| Formula | Symmetry | System | Method | Remark | Result |
|---|---|---|---|---|---|
| ilmenite CdSnO3 | R-3 | +1.5% uniaxial strain along [11-20], other dimensions held | PBEsol | - | lowest optical-branch frequency at the BZ center (negative for an imaginary mode) 99.54 cm-1 |
| TiMn2Co5 | No. 139 | - | r2SCAN + spin-orbit coupling | - | Ti orbital moment for magnetization along the a axis -0.012 μ_B |
| Pt4Cu3Ge | I4/mmm | - | r2SCAN | - | interband part of Im ε(ω) at a photon energy of 0.5 eV 23; interband part of Im ε(ω) at a photon energy of 0.75 eV 20; interband part of Im ε(ω) at a photon energy of 1 eV 22; interband part of Im ε(ω) at a photon energy of 1.25 eV 21; interband part of Im ε(ω) at a photon energy of 1.5 eV 19; interband part of Im ε(ω) at a photon energy of 2 eV 21 |
| GaNb7O12 | No. 146 | - | HSE06 | - | computed energy band gap 1.53 eV |
| BaIn2O4 | Pnma | - | HSE06 | - | ε_inf 4.20; refractive index 2.05; birefringence magnitude 0.052; normal-incidence reflectivity from ε∞ 0.119; optical polarizability 12.3 Å³ per formula unit |
| Ca2TiO4 | No. 62 | Ca(Ti) | r2SCAN with HSE06 band edges | further charges may be stable | unpaired electron count at charge +1 1; unpaired electron count at charge -1 1; unpaired electron count at charge -2 0.00 |
| ordered Hf0.5Zr0.5O2 (100) | No. 14 | terminated by O over Zr, from the bulk band edges | HSE06 | - | surface ionization potential (IP) 7.58 eV |
| KPrSiSe4 | No. 4 | calculated at 600 K | r2SCAN+rVV10 | - | intragranular κ_lat along the a axis (grain size 100 nm) 0.48 W m⁻¹ K⁻¹; single-grain lattice thermal conductivity κl (b axis, 100 nm grain) 0.46 W m⁻¹ K⁻¹; intragrain lattice thermal conductivity along c for a grain size of 100 nm 0.28 W m⁻¹ K⁻¹ |
| Ta5W3 | No. 123 | - | r2SCAN+rVV10 | - | plasma frequency anisotropy ωp,mid/ωp,max along the principal axes 1; flat-surface absorptance averaged over the solar spectrum 36 %; T_vis (daylight, 10 nm thick film) 22 %; −ε1/ε2 at 1064 nm 1.55; reflectivity at 1064 nm 84 %; ΔR between polarizations at 1064 nm 0 points |
| ZnHfN2 | P3m1 | - | r2SCAN | - | largest thickness-shear coupling k² 9.2 %; maximum clamped-film piezoelectric constant e31,f 2.79 C/m²; maximum harvesting FOM (e31,f)²/(ε_0ε_r) 20.0 GPa |
| SrO2 | No. 15 | - | r2SCAN | - | mean phonon frequency ⟨ω⟩ for Sr atoms 146 cm-1; mean phonon frequency ⟨ω⟩ for O atoms 359 cm-1 |
| Y3MgRhPt2Zn2 | No. 38 | - | r2SCAN | - | CIELAB lightness 75; a* (CIELAB colour) 12; b* coordinate in CIELAB colour space 3; CIE 1976 a,b chroma 12 |